With r2SCAN+rVV10, we obtain for BaMgBi2 in I4/mmm an energy width ΔE of the transparent range above the lowest plasmon resonance of 0.00 eV, a bandwidth of hyperbolic dispersion of 1.24 eV, a C* (CIE L*C*h) of 13, a L* of 62, a colour coordinate a* of -2 and a b* color value (+ yellow, − blue) of -13. With r²SCAN, we obtain for LaCaO$_2$ in I4$_1$/amd an energy width ΔE of the transparent range above the lowest plasmon resonance of 0.20 eV, a bandwidth of hyperbolic dispersion of 0.00 eV, a C* (CIE L*C*h) of 72, a L* of 73, a colour coordinate a* of 26 and a b* color value (+ yellow, − blue) of 67. With r2SCAN+rVV10, we obtain for Cu3ZnTe4 in I-42m an energy width ΔE of the transparent range above the lowest plasmon resonance of 0.36 eV, a bandwidth of hyperbolic dispersion of 0.00 eV, a C* (CIE L*C*h) of 67, a L* of 63, a colour coordinate a* of 42 and a b* color value (+ yellow, − blue) of 52.